Simulation summary

## Nb2Ga3 in Fdd2
r2SCAN results
energy above hull: 40 meV/atom
cohesive energy: 4.63 eV/atom
states at Fermi level: 0.46 per eV per atom
unenhanced Sommerfeld coefficient: 5.35 mJ/(mol K²)
density: 8.22 g/cm³

## Co4NiAu in P4/mmm
PBEsol+DMFT results
electronic heat capacity coefficient γ: 133.08 mJ/(mol K²)

## LaNiAs2 in P4/nmm, (100) surface plane, slab thickness = 4.0 Å
PBEsol+DMFT results
electronic heat capacity coefficient γ: 4.408 mJ/(mol K²)

## ScNiCuSn in F-43m
r2SCAN results
energy above hull: 59 meV/atom
cohesive energy: 4.41 eV/atom
states at Fermi level: 0.38 per eV per atom
unenhanced Sommerfeld coefficient: 3.56 mJ/(mol K²)
density: 7.66 g/cm³
formation energy with spin-orbit coupling: -0.450 eV/atom